DFT results

Cs3KAs2O5 (space group Cm) by r²SCAN => principal EFG component Vzz at the K site 5.86 ×10²¹ V/m², ηQ(K) 0.05, absolute value of the nuclear quadrupole coupling constant of potassium 8.54 MHz, highest K NQR frequency 4.27 MHz
HfPt4S2Se8 (space group P-3m1), neutral interstitial Li atom, 45-atom cell, from the pure elements by r²SCAN+rVV10 (remark: doubtful: it includes the strain energy of another functional's geometry) => E_form -1.56 eV
Mg2Li (space group C2/c) by HISS => mean atomic volume 21.8 Å^3/atom
disodium disilicate (space group Aem2) by r²SCAN => surface energy weighted by Wulff facet area fractions 0.45 J/m², dominant facet family's share of the equilibrium crystal shape (ECS) area 42 %, particle flatness (Wulff model) 1.06, 5 nm particle formation energy -2.647 eV/atom